Simulation summary

| Compound | Space group | Theory | Result |
|---|---|---|---|
| tetragonal Nb2VIr9 | P4/mmm, tetragonal | r2SCAN | ε2^inter(3 eV) 36; ε2^inter(5 eV) 12 |
| MgCoTeO6 | P-31c | r2SCAN+U | principal EFG component Vzz at the Mg site -0.30 ×10²¹ V/m²; (Vxx − Vyy)/Vzz at the Mg site 0.01; absolute value of eQV_zz/h at the magnesium nucleus 1.42 MHz; highest ν_NQR(Mg) 0.427 MHz; principal EFG component Vzz at the Co site 13.6 ×10²¹ V/m²; (Vxx − Vyy)/Vzz at the Co site 0.01 |
| cubic antiperovskite Sr3GeO | Pm-3m, cubic | r2SCAN+rVV10 | average QTAIM charge of Sr 1.34 e; average QTAIM charge of Ge -2.46 e; average QTAIM charge of O -1.55 e |
| ZnSO4 | I-4 | r2SCAN | principal EFG component Vzz at the Zn site 0.95 ×10²¹ V/m²; (Vxx − Vyy)/Vzz at the Zn site 0.00; absolute value of eQV_zz/h at the zinc nucleus 2.79 MHz; highest ν_NQR(Zn) 0.838 MHz; principal EFG component Vzz at the S site -0.44 ×10²¹ V/m²; (Vxx − Vyy)/Vzz at the S site 0.00 |